Calculated properties

Within r2SCAN+U, Rb3Na2NpF9 (P-3m1) is found to have a net magnetization of 0.20 μ_B/atom.

Within rev-vdW-DF2, the Pu-Sn compound Pu3Sn (P4mm) is found to have a net magnetization of 0.00 μ_B/atom.

manganese chromium tungsten boride (Mn2Cr3WB8) (C2) was studied in r²SCAN, where its net magnetization equals 0.48 μ_B/atom.

the V-Mn-Pd compound V2MnPd8 (C2/m) was studied in GGA-PBEsol (remark: doubtful), where its net magnetization equals 0.20 μ_B/atom.

Na4CuO3 (Cc) was studied in r²SCAN, where its net magnetization equals 0.12 μ_B/atom.

calcium uranium plutonium nitride (Ca2UPuN4) (P2/m) was studied in r²SCAN, where its net magnetization equals 0.75 μ_B/atom.

Within GGA-PBEsol, silver iron manganese selenide (AgFe4MnSe8) (F-43m) (remark: not the ground state) is found to have a net magnetization of 0.43 μ_B/atom.

Within GGA-PBEsol, barium calcium ruthenium selenide (Ba2CaRuSe6) (I4/m) is found to have a net magnetization of 0.02 μ_B/atom.

CoPd4 (I4/mmm) (spins parallel) was studied in BEEF-vdW, where its net magnetization equals 0.61 μ_B/atom.

mercury gallium sulfide (Hg5Ga2S8) (I-4m2) was studied in r2SCAN+rVV10, where its net magnetization equals 0.00 μ_B/atom.